In3Sn (Pm-3m, #221) was studied in BEEF-vdW, where its conventional cell volume equals 115.9 Å³, its number of atoms in the cell equals 4 and its volume per atom equals 28.98 Å³.
Within r2SCAN, Lu3O4Br (P4/mmm, #123) is found to have a conventional cell volume (Z = 1) of 129.9 Å³.
Au3Ge (Imm2, #44) was studied in PET-OMat-S (machine-learned potential), where its conventional cell volume (8 atoms) equals 149.3 Å³.
NbC (niobium monocarbide) (P63/mmc, #194) was studied in PBEsol, where its conventional cell volume equals 43.90 Å³ and its number of atoms in the cell equals 4.